1. trigonal KIrSe2 (P-3m1): PBEsol single-crystal elastic constant C13 34.58 GPa, single-crystal elastic constant C33 85.44 GPa, single-crystal elastic constant C44 27.96 GPa, ν_VRH 0.270, longitudinal wave velocity of the polycrystalline aggregate 3.920 km/s, transverse elastic wave velocity in the polycrystal 2.201 km/s